Simulation summary

Calculations on Ga7BN8 (Cm) with GW (G0W0@r2SCAN) yield a Z$_{VBM}$ of 0.79, a QP weight at the CBM of 0.82 and a calculated E$_{g}$ (with SOC) of 3.69 eV.
Calculations on CuPS$_{3}$ (P4$_{2}$/mnm, No. 136) with GW (G0W0@r2SCAN) yield a Z$_{VBM}$ of 0.70 and a QP weight at the CBM of 0.75.
With GW (G0W0@r2SCAN), we obtain for ordered AgGaSe$_{0.5}$S$_{1.5}$ (C2, No. 5) a Z$_{VBM}$ of 0.77 and a QP weight at the CBM of 0.80.
Calculations on ordered PbZr$_{0.75}$Ti$_{0.25}$O$_{3}$ (P1, No. 1) with GW (G0W0@r2SCAN) yield a Z$_{VBM}$ of 0.77, a QP weight at the CBM of 0.75 and a calculated E$_{g}$ (with SOC) of 4.32 eV.
With GW (G0W0@r2SCAN), we obtain for wurtzite-stannite Cu2CdGeS4 (Pmn21) a Z$_{VBM}$ of 0.70 and a QP weight at the CBM of 0.77.